| Crystal | Space group | Method | Fraction of states at the poorer edge of the gap from a single magnetic species in dynamical mean-field theory [%] |
|---|---|---|---|
| Gd2NiO4 | I4/mmm | r2SCAN+DMFT at 600 K | 0.00 |